DFT results

formula, symmetry, functional, result
BaSe2, I4_1/amd, r2SCAN+rVV10, mean Ba Bader volume 28.3 Å^3; mean Se Bader volume 35.1 Å^3
Sr2Pd(OH)8, P2_1/c, DFT-r2SCAN, mean Sr Bader volume 16.7 Å^3; mean Pd Bader volume 10.9 Å^3; mean O Bader volume 14.9 Å^3; mean H Bader volume 2.0 Å^3
InPuSnCl6, P4_2nm, r2SCAN+U, mean In Bader volume 31.1 Å^3; mean Pu Bader volume 21.0 Å^3; mean Sn Bader volume 23.1 Å^3; mean Cl Bader volume 35.4 Å^3
TiV5Pd2, P-4m2, DFT-r2SCAN, mean Ti Bader volume 10.4 Å^3; mean V Bader volume 12.2 Å^3; mean Pd Bader volume 21.0 Å^3
Fe4Co8Ga3Si, R-3m, DFT-r2SCAN, mean Fe Bader volume 10.4 Å^3; mean Co Bader volume 11.6 Å^3; mean Ga Bader volume 11.5 Å^3; mean Si Bader volume 11.7 Å^3
MgZrN2, R-3m, DFT-r2SCAN, mean Mg Bader volume 5.0 Å^3; mean Zr Bader volume 10.4 Å^3; mean N Bader volume 15.3 Å^3
Ca2Pt3Ga5, Ibam, DFT-r2SCAN, mean Ca Bader volume 13.6 Å^3; mean Pt Bader volume 25.3 Å^3; mean Ga Bader volume 16.5 Å^3
La3Ag8Zn3, C2/m, DFT-r2SCAN, mean La Bader volume 23.0 Å^3; mean Ag Bader volume 22.0 Å^3; mean Zn Bader volume 17.2 Å^3
B1 KI, -, r2SCAN+rVV10, mean K Bader volume 22.9 Å^3; mean I Bader volume 63.0 Å^3
Sr3Au2Zn3, Cmcm, DFT-r2SCAN, mean Sr Bader volume 21.2 Å^3; mean Au Bader volume 34.6 Å^3; mean Zn Bader volume 27.0 Å^3
WFeRhIr, I-4m2, DFT-r2SCAN, mean W Bader volume 13.3 Å^3; mean Fe Bader volume 10.2 Å^3; mean Rh Bader volume 14.8 Å^3; mean Ir Bader volume 17.4 Å^3
C13H9N5O2, P-1, r2SCAN+rVV10, mean C Bader volume 10.1 Å^3; mean H Bader volume 5.9 Å^3; mean O Bader volume 16.2 Å^3; mean N Bader volume 11.7 Å^3
La4PdSe2S, P2/m, r2SCAN+rVV10, mean La Bader volume 23.2 Å^3; mean Pd Bader volume 33.0 Å^3; mean Se Bader volume 32.6 Å^3; mean S Bader volume 28.7 Å^3
Mg6Rh5Au, Cmmm, DFT-r2SCAN, mean Mg Bader volume 5.2 Å^3; mean Rh Bader volume 24.7 Å^3; mean Au Bader volume 26.4 Å^3
InNb6Te3Se5, P-6, DFT-r2SCAN, mean In Bader volume 26.6 Å^3; mean Nb Bader volume 15.2 Å^3; mean Te Bader volume 30.1 Å^3; mean Se Bader volume 24.1 Å^3
MgPt2Ag, P4/mmm, DFT-r2SCAN, mean Mg Bader volume 5.2 Å^3; mean Pt Bader volume 20.8 Å^3; mean Ag Bader volume 16.2 Å^3
K4SnSiSe6, P1, r2SCAN+rVV10, mean K Bader volume 22.5 Å^3; mean Sn Bader volume 21.6 Å^3; mean Si Bader volume 8.8 Å^3; mean Se Bader volume 42.6 Å^3
Hf3V4P4, Immm, DFT-r2SCAN, mean Hf Bader volume 13.7 Å^3; mean V Bader volume 11.1 Å^3; mean P Bader volume 19.2 Å^3
NbNiRhGa, I-4m2, DFT-r2SCAN, mean Nb Bader volume 13.0 Å^3; mean Ni Bader volume 12.7 Å^3; mean Rh Bader volume 17.5 Å^3; mean Ga Bader volume 13.1 Å^3
C15H16N2O3, P-1, r2SCAN+rVV10, mean C Bader volume 9.5 Å^3; mean H Bader volume 6.4 Å^3; mean O Bader volume 16.0 Å^3; mean N Bader volume 11.4 Å^3
NaCaNpCl6, P-31c, r2SCAN+U, mean Na Bader volume 10.2 Å^3; mean Ca Bader volume 13.1 Å^3; mean Np Bader volume 21.4 Å^3; mean Cl Bader volume 35.6 Å^3
SnP7, P2_1/c, DFT-r2SCAN, mean Sn Bader volume 28.8 Å^3; mean P Bader volume 21.2 Å^3
Tl2Ni(SeO3)2, C2/m, r2SCAN+U+rVV10, mean Tl Bader volume 27.9 Å^3; mean Ni Bader volume 12.6 Å^3; mean Se Bader volume 15.6 Å^3; mean O Bader volume 15.0 Å^3
NaSmSe2, R-3m, r2SCAN+rVV10, mean Na Bader volume 9.6 Å^3; mean Sm Bader volume 18.4 Å^3; mean Se Bader volume 38.3 Å^3
MnV2TeO7, P-1, r2SCAN+U, mean Mn Bader volume 10.0 Å^3; mean V Bader volume 7.6 Å^3; mean Te Bader volume 19.3 Å^3; mean O Bader volume 14.3 Å^3
LaAg2Al4, Cmmm, DFT-r2SCAN, mean La Bader volume 23.7 Å^3; mean Ag Bader volume 27.1 Å^3; mean Al Bader volume 15.6 Å^3
YAgGa, P-62m, DFT-r2SCAN, mean Y Bader volume 16.5 Å^3; mean Ag Bader volume 23.3 Å^3; mean Ga Bader volume 22.8 Å^3
PbSnCl4, P2_1/c, r2SCAN+rVV10, mean Pb Bader volume 24.3 Å^3; mean Sn Bader volume 22.5 Å^3; mean Cl Bader volume 31.4 Å^3
Cs2LiCr(CN)6, Fm-3m, DFT-r2SCAN, mean Cs Bader volume 42.4 Å^3; mean Li Bader volume 3.1 Å^3; mean Cr Bader volume 8.1 Å^3; mean C Bader volume 12.6 Å^3; mean N Bader volume 22.4 Å^3
KAgTcBr6, P-31c, r2SCAN+rVV10, mean K Bader volume 21.8 Å^3; mean Ag Bader volume 20.4 Å^3; mean Tc Bader volume 13.9 Å^3; mean Br Bader volume 37.5 Å^3
Sr2PtZn, P2_1/m, DFT-r2SCAN, mean Sr Bader volume 22.4 Å^3; mean Pt Bader volume 40.0 Å^3; mean Zn Bader volume 29.7 Å^3
Zr6SiAs2, P-62m, DFT-r2SCAN, mean Zr Bader volume 17.3 Å^3; mean Si Bader volume 23.3 Å^3; mean As Bader volume 25.8 Å^3